DFT results

PbZrO3(001) with a SiSe2(010) overlayer
functional: r2SCAN+rVV10 with HSE06 band edges
valence band offset Ev(SiSe2) − Ev(PbZrO3): -1.05 eV
conduction band offset Ec(SiSe2) − Ec(PbZrO3): -1.93 eV

ilmenite-type CaSnO3(01-12) with a CaF2(110) overlayer
functional: r2SCAN+rVV10 with HSE06 band edges
valence band offset Ev(CaF2) − Ev(CaSnO3): -2.52 eV
conduction band offset Ec(CaF2) − Ec(CaSnO3): 2.17 eV